Simulation summary

DFT-PBEsol predicts that Na4SrCS (P-6m2, no. 187) has a volume of the conventional unit cell of 163.0 Å³ and a number of formula units Z of 1.